Computed values

formula; space group; method; energy width of the spin-wave spectrum [meV]
Ti₄MoCu; P4/mmm, No. 123; r²SCAN; 125
CdIrCl6; C2; r²SCAN; 144